- NbFeS5 [P21/m]: PBEsol+DMFT (remark: doubtful: the cell's symmetry or starting geometry may have kept it from a lower structure) γ 20.741 mJ/(mol K²)
- Cs6RuF12 [#148]: DFT-r2SCAN hull distance 54 meV per atom, cohesive energy (E_coh) 3.59 eV/atom, D(EF) 0.43 per eV per atom, bare Sommerfeld coefficient 19.2 mJ/(mol K²), volumetric mass density 3.46 g/cm^3
- Ca4AuSnN2 [#38]: DFT-r2SCAN hull distance 37 meV per atom, cohesive energy (E_coh) 3.95 eV/atom, D(EF) 0.21 per eV per atom, bare Sommerfeld coefficient 4.00 mJ/(mol K²), volumetric mass density 4.99 g/cm^3, SOC-corrected formation energy -0.877 eV/atom
- SrTiN2 [#129]: r2SCAN, harmonic, at constant volume Cv (r2SCAN, harmonic, T = 298 K) 76.8 J/(mol K)